{"formula": "tetragonal AgPd2Si3Sb2P6", "sg": "No. 121", "xc": "DFT (PBEsol)", "ΔEf [eV atom⁻¹]": -0.22}